According to optB88-vdW, tetragonal Ga$_{2}$AlAs$_{2}$Sb (space group I$\bar{4}$m2) has a minimum optical phonon frequency ω$_{min}$ at the Γ point (imaginary modes negative) of 57.03 cm^-1.
According to r²SCAN, tetragonal Mn$_{2}$Rh$_{2}$Al (space group I4/mmm) has a largest site-resolved magnetic moment of 3.81 μB, a magnetization of 0.00 T, a magnitude of the spin polarization at the Fermi level of 0.0 % and an energy of the lowest non-ferromagnetic order relative to the ferromagnetic state of -267 meV per magnetic atom.
At the r²SCAN level, CaMgN (space group R3m) shows a crystal density of 2.25 g/cm3, a decomposition energy (negative if stable) of 144 meV/atom, an atomisation energy per atom of 3.57 eV/atom and a DOS at the Fermi level of 0.28 per eV per atom.
According to rev-vdW-DF2, tetragonal CdSnO$_{2}$ (space group P4/nmm) (at 1 GPa) has a hole conductivity effective mass (directional harmonic mean) of 0.771 m_0.